{"formula": "monoclinic indium antimony telluride", "sg": "C2/m", "case": "point defect Se_Te, 1 in 10", "xc": "DFT (r2SCAN)", "remark": "doubtful: it includes the strain energy of another functional's geometry", "substitutional energy [eV]": -0.29}